the (11-20) Hf2NiAl3 surface in R-3m was studied in r2SCAN meta-GGA, where its E_vac − E_F equals 4.24 eV. Within r2SCAN meta-GGA, the (0001) Pd3B surface in P6322 (3 Pd termination above B) is found to have an E_vac − E_F of 4.76 eV.